Simulation summary

Q: What does r2SCAN meta-GGA give for tetragonal TaCrPt2 (space group P4/mmm, tetragonal)?
A: The DOS at the Fermi level (SOC included) is 0.84 per eV per atom and the SOC-corrected cohesive energy is 5.85 eV atom⁻¹.

Task: estimate the HSE12s result for BAl2InN3P (space group Amm2) (remark: doubtful: it includes the strain energy of another functional's geometry).
Answer: energy of mixing ΔE_mix (reference states: BAl3N3P and BIn3N3P, both in space group Amm2) -21.07 meV/atom

Q: What does DFT-LDA give for tetragonal BeCd2ZnTe4 (space group I-4, tetragonal)?
A: The ΔE_f is -0.36 eV atom⁻¹.

Task: estimate the r2SCAN meta-GGA result for Mg5CdO6 (space group C2/m).
Answer: percent a-axis strain at 1% volumetric strain 0.33, percentage b-axis strain at 1% volumetric strain 0.34 and percent expansion of the c axis for 1% volume expansion 0.33

Q: What does r2SCAN meta-GGA give for monoclinic ordered Sc2Se2.5S0.5 (space group C2/m, monoclinic)?
A: The interband part of Im ε(ω) at a photon energy of 0.5 eV is 0.08, the interband part of Im ε(ω) at a photon energy of 0.75 eV is 0.11, the interband part of Im ε(ω) at a photon energy of 1 eV is 0.06, the interband part of Im ε(ω) at a photon energy of 1.25 eV is 0.05, the interband part of Im ε(ω) at a photon energy of 1.5 eV is 0.12 and the interband part of Im ε(ω) at a photon energy of 2 eV is 1.7.

Task: estimate the r2SCAN meta-GGA result for orthorhombic NiGe2 (space group Cmce, orthorhombic).
Answer: (1/ρ)(dρ/dT) at 300 K 0.36 % per K, 77 K resistivity 2.7 micro-ohm cm, resistivity of a 8 nm nanowire along the most favorable of the three axes at 300 K 23 micro-ohm cm, 300 K current-weighted mean free path of conduction electrons 8.0 nm, Drude relaxation time at 300 K 10 fs and electronic heat conductivity λ_e at 300 K by the Wiedemann–Franz–Lorenz law 43 W m⁻¹ K⁻¹

Task: estimate the PBE0 result for YCrF6 (space group R-3) (-4.5% biaxial strain in the (0001) plane).
Answer: lowest ω_opt(Γ) (< 0 if imaginary) 77.32 cm^-1

Q: What does r2SCAN meta-GGA give for tetragonal V5Ru4Rh (space group P4/mmm, tetragonal)?
A: The ⟨ε_2^inter⟩ (800–2500 nm) is 38.

Task: estimate the HSE06 hybrid DFT result for tetragonal ordered Mg0.5Zn0.5O (space group I-42d, tetragonal) ((001) in-plane biaxial strain of -0.75%).
Answer: effective mass of electrons 0.32 mₑ

Q: What does r2SCAN meta-GGA give for the (101) surface of LaRuGe3 (space group I4mm) (ending in La over Ge and, on the other side, ending in Ge over Ge and Ru)?
A: The average surface energy is 1.29 J/m² and the directionally averaged mean tensile surface stress f is 1.4 N/m.

Q: What does HSE06 hybrid DFT give for triclinic PdPtNi2Si4 (space group P1, triclinic) (67% unlike-species pairs, P1 ordering) (remark: doubtful: it includes the strain energy of another functional's geometry)?
A: The energy relative to the ordered Pm structure is -2.542 meV/atom.

Q: What does HSE06 hybrid DFT give for a (1 0 0)-oriented B-Ta2O5 surface (top layer O, then Ta, from the bulk band edges)?
A: The surface ionization potential is 8.91 eV.